Simulation summary

At the r2SCANh level, MgAl2GeO6 (space group R3) shows a calculated band gap of 6.33 eV.